Computed values

When Mo$_2$V$_2$C$_3$ in C2/m is calculated with PBEsol+DMFT at 600 K with a fixed double counting, the relative DMFT spectral weight of the magnetic ions at the poorer gap edge (taken as 0 for no gap or a gap set by a wide band) is 0.00 %. We ran r²SCAN+DMFT at 600 K on V$_3$ScSr$_4$O$_{12}$ in Im$\bar{3}$m (double counting: following, bands: r2scan, kelvin: 600) and found that its relative DMFT spectral weight of the magnetic ions at the poorer gap edge (taken as 0 for no gap or a gap set by a wide band) is 0.00 %. When Os$_3$Mn in P6$_3$/mmc (j: 0.95, double counting: fixed, bands: r2scan, kelvin: 600) is calculated with r²SCAN+DMFT at 600 K with J = 0.95 eV and a fixed double counting, the relative DMFT spectral weight of the magnetic ions at the poorer gap edge (taken as 0 for no gap or a gap set by a wide band) is 0.00 %. We ran PBEsol+DMFT at 600 K with a fixed double counting on GaMn$_2$ in I4/mmm and found that its relative DMFT spectral weight of the magnetic ions at the poorer gap edge (taken as 0 for no gap or a gap set by a wide band) is 0.00 %. We ran r²SCAN+DMFT at 300 K with a fixed double counting on PtRh$_4$Co$_3$ in P4/mmm (double counting: fixed, bands: r2scan, kelvin: 300) and found that its relative DMFT spectral weight of the magnetic ions at the poorer gap edge (taken as 0 for no gap or a gap set by a wide band) is 0.00 %. We ran PBEsol+DMFT at 600 K on Nb$_2$LaRb$_2$O$_7$ in Cmcm and found that its relative DMFT spectral weight of the magnetic ions at the poorer gap edge (taken as 0 for no gap or a gap set by a wide band) is 0.00 %. When cubic Laves phase LuCo2 in Fd-3m is calculated with PBEsol+DMFT at 600 K with a fixed double counting, the relative DMFT spectral weight of the magnetic ions at the poorer gap edge (taken as 0 for no gap or a gap set by a wide band) is 0.00 %. When SrNbO3 in Pnma is calculated with r²SCAN+DMFT at 600 K, the relative DMFT spectral weight of the magnetic ions at the poorer gap edge (taken as 0 for no gap or a gap set by a wide band) is 0.00 %. When Fe$_4$MnN$_5$ in R3m is calculated with r²SCAN+DMFT at 600 K, the relative DMFT spectral weight of the magnetic ions at the poorer gap edge (taken as 0 for no gap or a gap set by a wide band) is 0.00 %. When Ti$_6$C$_3$O$_2$ in C2/m is calculated with r²SCAN+DMFT at 600 K with a fixed double counting, the relative DMFT spectral weight of the magnetic ions at the poorer gap edge (taken as 0 for no gap or a gap set by a wide band) is 0.00 %. When CoMnLuSi$_2$ in P4/nmm (double counting: fixed, bands: pbesol, kelvin: 600) is calculated with PBEsol+DMFT at 600 K with a fixed double counting, the relative DMFT spectral weight of the magnetic ions at the poorer gap edge (taken as 0 for no gap or a gap set by a wide band) is 0.00 %. We ran r²SCAN+DMFT at 600 K on Mo$_2$Si$_2$O$_7$ in P2$_1$/c and found that its relative DMFT spectral weight of the magnetic ions at the poorer gap edge (taken as 0 for no gap or a gap set by a wide band) is 0.00 %. We ran r²SCAN+DMFT at 600 K with a fixed double counting on VNb$_4$Te$_4$ in P2/m (double counting: fixed, bands: r2scan, kelvin: 600) and found that its relative DMFT spectral weight of the magnetic ions at the poorer gap edge (taken as 0 for no gap or a gap set by a wide band) is 0.00 %. When Sn$_3$Ni$_2$Co$_2$Zr$_3$ in I$\bar{4}$m2 (double counting: fixed, bands: r2scan, kelvin: 600) is calculated with r²SCAN+DMFT at 600 K with a fixed double counting, the relative DMFT spectral weight of the magnetic ions at the poorer gap edge (taken as 0 for no gap or a gap set by a wide band) is 0.00 %. We ran PBEsol+DMFT at 600 K with a fixed double counting on manganese distannide (MnSn$_2$) in I4/mcm and found that its relative DMFT spectral weight of the magnetic ions at the poorer gap edge (taken as 0 for no gap or a gap set by a wide band) is 0.00 % and its mean long-time local moment on manganese in dynamical mean-field theory is 2.90 μ_B.